{"formula": "Mg2Pd3Al9", "sg": "C2/c", "xc": "r²SCAN", "unit cell volume [Å³]": 916.2, "number of formula units Z": 4}
{"formula": "marcasite-type ruthenium diantimonide", "xc": "PBE", "unit cell volume [Å³]": 131.1, "number of formula units Z": 2}
{"formula": "Ta4SiCN2", "sg": "Pmm2", "xc": "PET-OMat-S (machine-learned potential)", "unit cell volume (Z = 1) [Å³]": 100.5}
{"formula": "thallium zinc sulfide (Tl6ZnS4)", "sg": "P6_3mc", "xc": "r²SCAN+rVV10", "unit cell volume (22 atoms) [Å³]": 613.4, "volume per atom [Å³]": 27.88}
{"formula": "Fe3NiCo2", "sg": "Cmmm", "xc": "HSE06", "remark": "doubtful: the cell isn't fully relaxed", "unit cell volume (Z = 2) [Å³]": 143.4}
{"formula": "In5AlAs2P4", "sg": "P1", "xc": "PBEsol", "unit cell volume (Z = 1) [Å³]": 303.0}
{"formula": "intermetallic VAl4", "sg": "I4/m", "xc": "PBEsol", "unit cell volume (Z = 2) [Å³]": 149.1}
{"formula": "intermetallic MnAu3Ga", "sg": "P2_1/m", "xc": "r²SCAN", "unit cell volume [Å³]": 166.6, "number of atoms in the cell": 10}
{"formula": "ThCdAsN", "sg": "R-3m", "xc": "r²SCAN", "unit cell volume (hexagonal axes) [Å³]": 502.6, "number of formula units Z": 6}
{"formula": "yttrium copper silicide (YCu3Si2)", "sg": "Cmmm", "xc": "HSE06", "unit cell volume [Å³]": 177.6, "number of formula units Z": 2}
{"formula": "rubidium platinum telluride (Rb2PtTe2)", "sg": "Immm", "xc": "PBE", "unit cell volume (10 atoms) [Å³]": 364.1}
{"formula": "PtNiGeSi", "sg": "Pmn2_1", "xc": "PET-MAD-S 1.6 (machine-learned potential)", "unit cell volume (8 atoms) [Å³]": 114.4}